Computed values

Task: estimate the DD-RSH-CAM result for C4H10N2S4 (P2_1/c) (+1.5% [010]/[001] shear strain).
Answer: computed Eg 2.53 eV

Task: estimate the HSE06 result for BaAg2Te2 (Pnma).
Answer: computed Eg 1.45 eV

Q: What does HSE06 give for Rb5KBr6 (C2/m)?
A: The computed Eg is 5.54 eV.

Task: estimate the r2SCAN+U result for NaVMo2O8 (C2/m).
Answer: computed Eg 1.25 eV

Q: What does r²SCAN give for CuAgAl2Te4 (P1)?
A: The computed Eg is 0.38 eV.

Q: What does HSE06 give for KAgZn3S2O2 (Cm)?
A: The computed Eg is 2.09 eV.

Q: What does r²SCAN give for CoSnGe (F-43m)?
A: The computed Eg is 0.00 eV.

Q: What does HSE06 give for BeZn2CdS4 (P-42m)?
A: The computed Eg is 3.33 eV.

Task: estimate the rev-vdW-DF2 result for Sn2BiNbO6 (R3) (ε = +4.5% along [11-20], all other strain components zero).
Answer: computed Eg 2.05 eV

Q: What does QSGW give for Li5MgAl3TiF20 (Cmm2)?
A: The computed Eg is 11.32 eV.

Q: What does HSE06 give for KTlHfF6 (P-31c)?
A: The computed Eg is 6.04 eV.

Q: What does HSE06 give for W (P6/mmm)?
A: The computed Eg is 0.00 eV.
Measurements on W (phase not stated) find a band gap of 0 eV (a metal, no gap).

Task: estimate the HSE06 result for Cu4IBr2Cl (I-42m).
Answer: computed Eg 2.37 eV

Q: What does HSE06 give for FeRhIrPt (Pmmm)?
A: The computed Eg is 0.00 eV.

Q: What does r2SCAN+D3(BJ)-ATM give for Ge2SiC (Pmm2) (+3% equibiaxial strain in (001))?
A: The computed Eg is 0.00 eV.

Task: estimate the HSE06 result for La6In2Al (P-62m).
Answer: computed Eg 0.00 eV